When tetragonal LaHO (P4/nmm) (at 600 K) is calculated with r2SCAN, the lattice thermal conductivity (a) is 5.7 W/(m K), the lattice thermal conductivity (b) is 5.7 W/(m K) and the lattice thermal conductivity (c) is 4.8 W/(m K). When Ba3Rh2O9 (R-3c) (at 600 K) is calculated with r2SCAN, the lattice thermal conductivity (a) is 1.3 W/(m K), the lattice thermal conductivity (b) is 1.3 W/(m K) and the lattice thermal conductivity (c) is 1.2 W/(m K). We ran r2SCAN+rVV10 on orthorhombic ordered Cd0.6Zn0.4Te0.2Se0.8 (Imm2) (at 300 K) and found that its lattice thermal conductivity (a) is 3.4 W/(m K), its lattice thermal conductivity (b) is 2.5 W/(m K) and its lattice thermal conductivity (c) is 2.8 W/(m K). When monoclinic Sm2MnTiO6 (P2_1/c) (at 600 K) is calculated with r2SCAN+U, the lattice thermal conductivity (a) is 2.2 W/(m K), the lattice thermal conductivity (b) is 2.1 W/(m K) and the lattice thermal conductivity (c) is 2.1 W/(m K). We ran r2SCAN on SrSnGeO5 (C2/c) (at 600 K) and found that its lattice thermal conductivity is 2.3 W/(m K), its isotopically pure lattice thermal conductivity is 2.3 W/(m K), its lattice thermal conductivity in 100 nm grains is 2.0 W/(m K), its lattice thermal diffusivity is 0.82 mm²/s, its isochoric heat capacity is 2.82 MJ/(m³ K) and its heat capacity weighted anharmonic linewidth percent of frequency is 5.1. We ran r2SCAN on orthorhombic Ba2P2O7 (at 300 K) and found that its lattice thermal conductivity is 1.4 W/(m K), its isotopically pure lattice thermal conductivity is 1.4 W/(m K), its lattice thermal conductivity in 100 nm grains is 1.1 W/(m K), its lattice thermal diffusivity is 0.80 mm²/s, its isochoric heat capacity is 1.73 MJ/(m³ K) and its heat capacity weighted anharmonic linewidth percent of frequency is 3.1. We ran r2SCAN+U on orthorhombic Y2FeO5 (Pnma) (at 600 K) and found that its lattice thermal conductivity (a) is 2.3 W/(m K), its lattice thermal conductivity (b) is 4.3 W/(m K) and its lattice thermal conductivity (c) is 2.3 W/(m K). We ran r2SCAN+rVV10 on tetragonal TbAgTe2 (P-42_1m) (at 300 K) and found that its lattice thermal conductivity is 1.2 W/(m K), its isotopically pure lattice thermal conductivity is 1.2 W/(m K), its lattice thermal conductivity in 100 nm grains is 0.82 W/(m K), its lattice thermal diffusivity is 0.84 mm²/s, its isochoric heat capacity is 1.39 MJ/(m³ K) and its heat capacity weighted anharmonic linewidth percent of frequency is 5.1. When rhombohedral Gd6IrO12 (R-3) (at 300 K) is calculated with r2SCAN, the lattice thermal conductivity is 4.7 W/(m K), the isotopically pure lattice thermal conductivity is 4.7 W/(m K), the lattice thermal conductivity in 100 nm grains is 3.0 W/(m K), the lattice thermal diffusivity is 2.0 mm²/s, the isochoric heat capacity is 2.39 MJ/(m³ K) and the heat capacity weighted anharmonic linewidth percent of frequency is 2.1. We ran r2SCAN on D03 TaW3 (at 600 K) (remark: metallic, and in good metals electrons carry most of the heat; by r2SCAN, their part is 160 W/(m K) at 300 K; the lattice part leaves out scattering by electrons, so may be too high) and found that its lattice thermal conductivity is 62 W/(m K), its isotopically pure lattice thermal conductivity is 68 W/(m K), its lattice thermal conductivity in 100 nm grains is 34 W/(m K), its lattice thermal diffusivity is 25 mm²/s, its isochoric heat capacity is 2.51 MJ/(m³ K) and its heat capacity weighted anharmonic linewidth percent of frequency is 0.17. When orthorhombic GePS (Pnna) (at 600 K) is calculated with r2SCAN+rVV10, the lattice thermal conductivity (a) is 4.8 W/(m K), the lattice thermal conductivity (b) is 5.5 W/(m K) and the lattice thermal conductivity (c) is 0.64 W/(m K). We ran r2SCAN+rVV10 on rhombohedral CdAlSbS (R3m) (at 300 K) and found that its lattice thermal conductivity (a) is 10 W/(m K), its lattice thermal conductivity (b) is 10 W/(m K) and its lattice thermal conductivity (c) is 8.8 W/(m K).